[the study of doping limits (r2SCAN, against HSE06's band edges)] zinc titanium nitride (No. 33): EC − EF at the n-type doping limit = 0.91 eV, p-type doping limit relative to the valence band maximum = 1.55 eV
[the study of doping limits (r2SCAN+rVV10, against HSE06's band edges)] HfGeTe₄ (No. 36): EC − EF at the n-type doping limit = 0.04 eV, p-type doping limit relative to the valence band maximum = -0.70 eV